First-principles data

Ca2Cu3O5 (space group Cmmm) by DFT (r2SCAN) -> hull distance 28 meV atom⁻¹, crystal binding energy relative to isolated atoms 4.75 eV per atom, crystal density 4.96 g/cm3
triclinic BaGa2SiSe6 (space group P1, triclinic) by DFT (r2SCAN) (remark: signs depend on the cell's orientation) -> SHG coefficient d31 -5.91 pm/V, SHG coefficient d14 -4.83 pm/V, SHG coefficient d32 4.83 pm/V, SHG coefficient d13 -4.37 pm/V
amorphous germanium-selenium (22 at.% Ge and 78 at.% Se) by hybrid DFT (HSE06) (remark: a learned potential made the glass) -> calculated Eg (without band tails) 2.342 eV
YCu3Al2 (space group Cmmm) by PET-OMat-S (machine-learned potential) -> bulk modulus B 99 GPa
orthorhombic Sc2PdPtGa4 (space group Amm2, orthorhombic) by DFT (r2SCAN) -> calculated E_gap with SO coupling 0.00 eV
tetragonal CaNiZnSi2 (space group I-4m2, tetragonal) by PET-OMat-S (machine-learned potential) -> c44 67.35 GPa, isotropic Poisson ratio (VRH) 0.247, polycrystalline longitudinal elastic wave velocity vl 6.071 km/s, shear sound speed (polycrystalline) 3.520 km/s, ΘD (elastic) 457.6 K
Ni3PtO2(BO3)2 (space group C2/m) by r²SCAN+U -> maximum sphere-projected spin moment 1.71 μB
amorphous Sn62Zn24Hf14 oxide by r²SCAN+rVV10 (remark: a learned potential made the glass) -> minimum thermal conductivity at 300 K (Cahill-Pohl model) 0.95 W m⁻¹ K⁻¹, Cahill-Pohl minimum thermal conductivity at high temperature 1.1 W m⁻¹ K⁻¹, speed of sound (longitudinal) 5.09 km/s, shear wave speed 2.61 km/s
tetragonal CaGaAl (space group P4/nmm, tetragonal) by DFT (r2SCAN) -> color coordinate L* 81, CIELAB a* -1, CIELAB b* (+ yellow, − blue) -3, metric chroma C*ab 3
rhombohedral SrCr4Se8 (space group R-3m, rhombohedral), spin-polarized, FM by DFT (PBEsol) -> formation energy per atom -0.68 eV per atom
trigonal MgZnSeS (space group P3m1, trigonal) by DFT (r2SCAN) -> high-frequency dielectric constant 4.88, ionic permittivity 3.18, refractive index 2.21, birefringence δ 0.006, below-gap reflectance 0.142, electronic polarizability 12.3 Å³ per formula unit
trigonal SrCaCd2Sn2 (space group P3m1, trigonal) by hybrid DFT (HSE06) -> lowest zone-center optical phonon frequency (negative if imaginary) 71.20 cm⁻¹
tetragonal MgPdCu2 (space group P4/mmm, tetragonal) by DFT (r2SCAN) -> bare conduction-electron plasma energy Ep 6.22 eV, lowest principal unscreened plasma frequency 4.97 eV, lowest plasmon energy ħω_pl 9.18 eV, LSPR quality factor −ε′/ε″ (λ = 633 nm) 1.1, total solar absorptance of an opaque surface 30 %, visible light transmission (VLT) through a 10 nm film 33 %
orthorhombic Li4Ba2SrAs4 (space group Immm, orthorhombic) by DFT (r2SCAN) -> calculated electronic band gap 0.29 eV
orthorhombic Ga5P3Se3 (space group Pmm2, orthorhombic), P antisite on the Se site, Wyckoff position 2h (0.5, 0.34, 0.73) by r²SCAN with HSE06 band edges (remark: further charges may be stable) -> (0/-1) CTL above the VBM 0.38 eV, (0/-1) CTL below the CBM 1.22 eV
double perovskite La2MgTiO6, Ti-site Al by r²SCAN with HSE06 band edges -> (0/-1) CTL above the VBM 0.84 eV, (0/-1) CTL below the CBM 4.10 eV